{"formula": "PuI2Cl6", "sg": "C2/c, #15", "xc": "r2SCAN+rVV10", "sizes of spin moments (with spin-orbit coupling, Pu) [μB]": 3.68, "net spin moment (with spin-orbit coupling) [μB per formula unit]": 3.88}
{"formula": "CuPuF5", "sg": "C2/c", "xc": "DFT (r2SCAN)", "sizes of spin moments (with spin-orbit coupling, Cu) [μB]": 0.52, "sizes of spin moments (with spin-orbit coupling, Pu) [μB]": 3.89, "net spin moment (with spin-orbit coupling) [μB per formula unit]": 3.86}
{"formula": "PuPt2GeH", "sg": "Cmcm, #63", "xc": "DFT (r2SCAN)", "sizes of spin moments (with spin-orbit coupling, Pu) [μB]": 4.59}
{"formula": "RbTl2CuBr5", "sg": "I4cm, #108", "xc": "r2SCAN+U+rVV10", "sizes of spin moments (with spin-orbit coupling, Cu) [μB]": 0.31}
{"formula": "MnPd2Au6", "sg": "C2/m, #12", "xc": "DFT (r2SCAN)", "sizes of spin moments (with spin-orbit coupling, Mn) [μB]": 4.30}
{"formula": "Rb2AcNpTe4", "sg": "P2/m, #10", "xc": "r2SCAN+rVV10", "sizes of spin moments (with spin-orbit coupling, Np) [μB]": 3.74}
{"formula": "TiAu3", "sg": "Pmmn, #59", "xc": "DFT (r2SCAN)", "sizes of spin moments (with spin-orbit coupling, Ti) [μB]": 0.52}
{"formula": "Cs2MnSnO4", "sg": "I-4, #82", "xc": "r2SCAN+U", "sizes of spin moments (with spin-orbit coupling, Mn) [μB]": 4.04}
{"formula": "Cs4Ce3USe8", "sg": "R-3m", "xc": "r2SCAN+rVV10", "sizes of spin moments (with spin-orbit coupling, Ce) [μB]": 1.03, "sizes of spin moments (with spin-orbit coupling, U) [μB]": 2.51, "net spin moment (with spin-orbit coupling) [μB per formula unit]": 5.86}
{"formula": "Mn3Cr3Te2O16", "sg": "P1, #1", "xc": "r2SCAN+U", "sizes of spin moments (with spin-orbit coupling, Cr) [μB]": 2.38, "net spin moment (with spin-orbit coupling) [μB per formula unit]": 19.00}
{"formula": "BaWF6", "sg": "C2/m, #12", "xc": "r2SCAN+U", "sizes of spin moments (with spin-orbit coupling, W) [μB]": 0.89, "net spin moment (with spin-orbit coupling) [μB per formula unit]": 1.95}
{"formula": "Na2Tl3RuO6", "sg": "C2/m, #12", "xc": "DFT (r2SCAN)", "sizes of spin moments (with spin-orbit coupling, Ru) [μB]": 0.88, "net spin moment (with spin-orbit coupling) [μB per formula unit]": 1.06}
{"formula": "Tl3Pb2PuTe6", "sg": "C2/m, #12", "xc": "r2SCAN+rVV10", "sizes of spin moments (with spin-orbit coupling, Pu) [μB]": 4.36}
{"formula": "LiHgPdF6", "sg": "P4_2nm, #102", "xc": "DFT (r2SCAN)", "sizes of spin moments (with spin-orbit coupling, Pd) [μB]": 0.62, "net spin moment (with spin-orbit coupling) [μB per formula unit]": 1.00}
{"formula": "Ti5Ir4Ga", "sg": "P4/mmm, #123", "xc": "DFT (r2SCAN)", "sizes of spin moments (with spin-orbit coupling, Ti) [μB]": 0.13, "net spin moment (with spin-orbit coupling) [μB per formula unit]": 0.88}
{"formula": "TaFe4", "sg": "I4/m", "xc": "DFT (r2SCAN)", "sizes of spin moments (with spin-orbit coupling, Ta) [μB]": 0.59, "sizes of spin moments (with spin-orbit coupling, Fe) [μB]": 2.51, "net spin moment (with spin-orbit coupling) [μB per formula unit]": 8.56}